Na3 Sc1 Te6 Y2 (No. 12) / r2SCAN+rVV10 / energy above the hull (EAH) 5 meV per atom / cohesive energy per atom 4.13 eV/atom / calculated density 4.84 g/cc / ΔH_f (incl. SOC) -1.508 eV/atom